First-principles data

W2MoAl [Ama2] | r2SCAN | real part of the dielectric constant at a wavelength of 633 nm: 8.1 | optical dielectric constant (imaginary part, 633 nm): 31
MgRu6P4 [P-6m2] | r2SCAN | real part of the dielectric constant at a wavelength of 633 nm: 3.6 | optical dielectric constant (imaginary part, 633 nm): 24
Ti5Sn3O [P63/mcm] | r2SCAN | real part of the dielectric constant at a wavelength of 633 nm: 2.0 | optical dielectric constant (imaginary part, 633 nm): 21
HfZrP2S2 [Imm2, orthorhombic] | r2SCAN | real part of the dielectric constant at a wavelength of 633 nm: 13 | optical dielectric constant (imaginary part, 633 nm): 4.1
TiIrZn2 [P21/m] | r2SCAN | real part of the dielectric constant at a wavelength of 633 nm: 3.1 | optical dielectric constant (imaginary part, 633 nm): 21
Ni3Pt4Si (nickel platinum silicide) [I4/mmm, tetragonal] | r2SCAN | real part of the dielectric constant at a wavelength of 633 nm: -7.0 | optical dielectric constant (imaginary part, 633 nm): 25
AuGaSi (gold gallium silicide) [C2/m, monoclinic] | r2SCAN | real part of the dielectric constant at a wavelength of 633 nm: -3.0 | optical dielectric constant (imaginary part, 633 nm): 30
intermetallic Li13Sn5 [P-3m1, trigonal] | r2SCAN | real part of the dielectric constant at a wavelength of 633 nm: 0.99 | optical dielectric constant (imaginary part, 633 nm): 11
intermetallic Ti5VZn2 [I4/mmm, tetragonal] | r2SCAN | real part of the dielectric constant at a wavelength of 633 nm: 1.7 | optical dielectric constant (imaginary part, 633 nm): 20
Sr2Pd4Bi3Sb (strontium palladium bismuth antimonide) [P-4m2, tetragonal] | r²SCAN+rVV10 | real part of the dielectric constant at a wavelength of 633 nm: -6.5 | optical dielectric constant (imaginary part, 633 nm): 8.0
intermetallic Pd5Au5In2 [C2/m, monoclinic] | r2SCAN | real part of the dielectric constant at a wavelength of 633 nm: -8.6 | optical dielectric constant (imaginary part, 633 nm): 14
Y2IrCu2 [C2/c] | r2SCAN | real part of the dielectric constant at a wavelength of 633 nm: 0.61 | optical dielectric constant (imaginary part, 633 nm): 18
Sr10Si10O [Immm, orthorhombic] | r2SCAN | real part of the dielectric constant at a wavelength of 633 nm: 8.1 | optical dielectric constant (imaginary part, 633 nm): 12
Ca2RhIrGe4 [Amm2] | r2SCAN | real part of the dielectric constant at a wavelength of 633 nm: -0.26 | optical dielectric constant (imaginary part, 633 nm): 12
intermetallic Mg2ZnBi2 [Ibam, orthorhombic] | r²SCAN+rVV10 | real part of the dielectric constant at a wavelength of 633 nm: 23 | optical dielectric constant (imaginary part, 633 nm): 23
intermetallic BaSr2Ga2Sn2 [Immm, orthorhombic] | r2SCAN | real part of the dielectric constant at a wavelength of 633 nm: 10 | optical dielectric constant (imaginary part, 633 nm): 15